With DFT (r2SCAN), we obtain for Ba2CaWO6 (I4/m) a quadrupole coupling size (Ca) of 0.052 MHz, a highest NQR line (Ca) of 0.011 MHz, a field gradient Vzz (W) of 0.53 ×10²¹ V/m² and a field gradient's asymmetry (W) of 0.00.
Calculations on Ba2Pt6GaGe (R-3m) with DFT (r2SCAN) yield a quadrupole coupling size (Ga) of 50.7 MHz, a highest NQR line (Ga) of 25.4 MHz, a field gradient Vzz (Ge) of 10.8 ×10²¹ V/m², a field gradient's asymmetry (Ge) of 0.00, a quadrupole coupling size (Ge) of 51.0 MHz and a highest NQR line (Ge) of 8.50 MHz.
With DFT (r2SCAN), we obtain for In4Ag3PdBa2 (P-4m2) a quadrupole coupling size (Pd) of 100 MHz and a highest NQR line (Pd) of 30.0 MHz.
With r2SCAN+rVV10, we obtain for Zn2BaRb2S4 (C2/m) a quadrupole coupling size (Ba) of 77.5 MHz, a highest NQR line (Ba) of 42.7 MHz, a field gradient Vzz (Zn) of -4.62 ×10²¹ V/m², a field gradient's asymmetry (Zn) of 0.14, a quadrupole coupling size (Zn) of 13.6 MHz and a highest NQR line (Zn) of 4.08 MHz.
With DFT (r2SCAN), we obtain for NaLaMgH6 (P3) a quadrupole coupling size (La) of 48.6 MHz, a highest NQR line (La) of 10.4 MHz, a field gradient Vzz (Mg) of 1.31 ×10²¹ V/m², a field gradient's asymmetry (Mg) of 0.00, a quadrupole coupling size (Mg) of 6.31 MHz and a highest NQR line (Mg) of 1.89 MHz.
With DFT (r2SCAN), we obtain for AlZnLa3 (Cmcm) a quadrupole coupling size (Al) of 0.343 MHz and a highest NQR line (Al) of 0.093 MHz.
Calculations on rutile MoO2 (P42/mnm) with r2SCAN+U yield a quadrupole coupling size (O) of 0.631 MHz and a highest NQR line (O) of 0.182 MHz.
Calculations on Zn6RhNiBa2 (R-3m) with DFT (r2SCAN) yield a quadrupole coupling size (Ni) of 15.6 MHz, a highest NQR line (Ni) of 7.82 MHz, a field gradient Vzz (Rh) of 0.25 ×10²¹ V/m², a field gradient's asymmetry (Rh) of 0.50, a field gradient Vzz (Zn) of -11.3 ×10²¹ V/m² and a field gradient's asymmetry (Zn) of 0.09.